Calculated properties

BeCaBaSb2 [Cmc21], +1.6% biaxial strain in the (100) plane, other dimensions held by HSE06 -> calculated minimum direct energy gap 0.967 eV
Ra2TeF2 [I4/mmm] by r2SCAN+rVV10 -> calculated lowest direct bandgap 2.89 eV, calculated fundamental gap including spin–orbit effects 2.60 eV